Computed values

Selenium on the bromine site (site 2 of 2) in rhombohedral RbK2SbBr6 (space group R3) (1 in 18) was studied in DFT (r2SCAN), where its net spin moment of the cell equals 1 μB and its largest spin moment on one atom equals 0.178 μB.
scandium tin sulfide (Sc<sub>4</sub>SnS<sub>2</sub>) (space group Cmcm, orthorhombic) was studied in DFT (r2SCAN), where its plasma frequency equals 2.74 eV, its rms Fermi velocity equals 3.12 ×10⁵ m/s, its resistivity times mean free path equals 21.3 ×10⁻¹⁶ Ω m², its lowest plasma frequency equals 2.16 eV, its highest plasma frequency equals 3.36 eV and its resistivity times mean free path along best axis equals 14.2 ×10⁻¹⁶ Ω m².